Computed values

- Ru₅Ta (No. 189): LAK volume 15 Å³/atom